Computed values

orthorhombic Al<sub>2</sub>Ni<sub>5</sub>Si (Pbam)
functional: r2SCAN
Ni-3d N(E<sub>F</sub>) per eV per Ni atom: 0.68
Al-3p N(E<sub>F</sub>) per eV per Al atom: 0.37
Si-3p N(E<sub>F</sub>) per eV per Si atom: 0.23

hexagonal Pt<sub>5</sub>W (P-62m)
functional: r2SCAN
W-5d N(E<sub>F</sub>) per eV per W atom: 1.27
Pt-5d N(E<sub>F</sub>) per eV per Pt atom: 0.84

tetragonal AuPt<sub>2</sub>Ti<sub>2</sub> (P4/mbm)
functional: r2SCAN
Ti-3d N(E<sub>F</sub>) per eV per Ti atom: 1.23
Pt-5d N(E<sub>F</sub>) per eV per Pt atom: 0.24
Au-5d N(E<sub>F</sub>) per eV per Au atom: 0.13

Y2Co2Al (C2/c)
functional: r2SCAN
Y-4d N(E<sub>F</sub>) per eV per Y atom: 0.62
Co-3d N(E<sub>F</sub>) per eV per Co atom: 0.70
Al-3p N(E<sub>F</sub>) per eV per Al atom: 0.44

La2Ni4AgSi3 (P-4m2)
functional: r2SCAN
La-5d N(E<sub>F</sub>) per eV per La atom: 0.70
La-4f N(E<sub>F</sub>) per eV per La atom: 0.083
Ni-3d N(E<sub>F</sub>) per eV per Ni atom: 0.66
Ag-4d N(E<sub>F</sub>) per eV per Ag atom: 0.11
Si-3p N(E<sub>F</sub>) per eV per Si atom: 0.54

orthorhombic HfMo<sub>3</sub> (Immm)
functional: r2SCAN
Hf-5d N(E<sub>F</sub>) per eV per Hf atom: 0.52
Mo-4d N(E<sub>F</sub>) per eV per Mo atom: 0.47

orthorhombic Al<sub>3</sub>Ni<sub>4</sub>Sc<sub>2</sub> (Cmce)
functional: r2SCAN
Sc-3d N(E<sub>F</sub>) per eV per Sc atom: 0.69
Ni-3d N(E<sub>F</sub>) per eV per Ni atom: 0.41
Al-3p N(E<sub>F</sub>) per eV per Al atom: 0.40

tetragonal CrFe<sub>6</sub>Ge (P4/mmm)
functional: r2SCAN
Cr-3d N(E<sub>F</sub>) per eV per Cr atom: 0.85
Fe-3d N(E<sub>F</sub>) per eV per Fe atom: 0.91
Ge-4s N(E<sub>F</sub>) per eV per Ge atom: 0.043
Ge-4p N(E<sub>F</sub>) per eV per Ge atom: 0.18

tetragonal Ag<sub>6</sub>SrZn<sub>2</sub> (P4/mmm)
functional: r2SCAN
Sr-4d N(E<sub>F</sub>) per eV per Sr atom: 0.72
Ag-4d N(E<sub>F</sub>) per eV per Ag atom: 0.036
Zn-3d N(E<sub>F</sub>) per eV per Zn atom: 0.006

TiNiGe2 (P4/nmm)
functional: r2SCAN
Ti-3d N(E<sub>F</sub>) per eV per Ti atom: 1.26
Ni-3d N(E<sub>F</sub>) per eV per Ni atom: 0.62
Ge-4s N(E<sub>F</sub>) per eV per Ge atom: 0.029
Ge-4p N(E<sub>F</sub>) per eV per Ge atom: 0.24

hexagonal Ni<sub>2</sub>Se<sub>6</sub>Ta<sub>9</sub> (P-62m)
functional: r2SCAN
Ni-3d N(E<sub>F</sub>) per eV per Ni atom: 0.58
Ta-5d N(E<sub>F</sub>) per eV per Ta atom: 0.51
Se-4p N(E<sub>F</sub>) per eV per Se atom: 0.065

Mo3CoB3 (Cmcm)
functional: r2SCAN
Mo-4d N(E<sub>F</sub>) per eV per Mo atom: 0.61
Co-3d N(E<sub>F</sub>) per eV per Co atom: 0.98
B-2p N(E<sub>F</sub>) per eV per B atom: 0.097